monoclinic Ba$_3$Sc$_2$ZrS$_7$O$_2$ (space group No. 12)
functional: MS-PBEl
remark: doubtful: it includes the strain energy of another functional's geometry
alloy formation enthalpy from the P$\bar{3}$m1 parent compounds Ba$_3$Sc$_2$ZrO$_9$ and Ba$_3$Sc$_2$ZrS$_9$: -48.89 meV per atom